crystal & symmetry & system & functional & iron isomer shift referenced to α-Fe foil [mm/s] & nuclear quadrupole splitting of Fe [mm/s] & V$_{zz}$ at the Fe nucleus [×10²¹ V/m²] & η$_{Q}$(Fe) \\
\hline
C$_{33}$H$_{33}$Fe$_{3}$MoO$_{3}$P$_{3}$ & R3 & Mössbauer hyperfine parameters of 57Fe & r2SCAN+rVV10 & 0.40 & 1.90 & 11.4 & 0.10 \\